Computed values

formula	symmetry	method	remark	result
Cu(001) on Sr-ended SrHfO3(101) (orthorhombic perovskite structure)	-	r2SCAN+rVV10	this method failed a lab check: a work of adhesion's change between two substrates	W_sep 1.02 J/m²; work of adhesion Wad (at most 2γ_metal) 1.02 J/m²; wetting angle θ 120 °
MnO6Si2Zn	C2/c	r2SCAN+U	without LO-TO splitting	highest phonon wavenumber at q = 0 (without LO–TO splitting) 1053 cm⁻¹
MgO6V3	P1	r2SCAN+SOC	-	spin-only saturation magnetization μ₀M_s 0.52 T
Pnma ZrPtGe(100) on Pbam Y4C5(100)	-	r2SCAN+rVV10	-	W_sep 2.03 J/m²; shortest distance across the interface 2.19 Å; Φ(film) − Φ(substrate) 0.178 eV
Ba3ZnPtO6	R-3c	r²SCAN	-	average on-site force constant of Ba 114 N/m; average on-site force constant of Zn 93 N/m; average on-site force constant of Pt 652 N/m; average on-site force constant of O 151 N/m
Br4CsPdRb	Pmmm	r2SCAN+rVV10 shifted to the HSE06 gap	-	a-axis refractive index at 589 nm 1.65; refractive index along the b axis at 589 nm 1.94; refractive index along the c axis at 589 nm 1.92
CaZn5Zr4	P4/mmm	r²SCAN	-	bulk modulus B0 91 GPa
Ca3PdSn5	P-62m	r²SCAN	-	formation energy per atom -0.63 eV/atom
CuLuO2	P63/mmc	r²SCAN	-	weighted surface energy of the Wulff shape 1.11 J/m²; area fraction of the dominant facet family in the Wulff shape 61 %; ECS flatness 1; elongation of the Wulff shape 1.6; Wadell sphericity of the Wulff polyhedron 0.91; energy of formation of a 5 nm nanocrystal -2.442 eV/atom
Al5Ga3La2	Ibam	r²SCAN	-	shortest Ga–Al bond length 2.53 Å; shortest La–Ga bond length 3.29 Å
I6K2O18Zr	R-3	r²SCAN	-	root mean square atomic displacement (O, ∥ c, 298 K) 0.130 Å; rms vibrational amplitude of oxygen in a direction perpendicular to c at 298 K 0.134 Å
GeSb4Se8	F-43m	HSE06	-	computed smallest direct gap 1.33 eV; computed SOC-corrected band gap 0.81 eV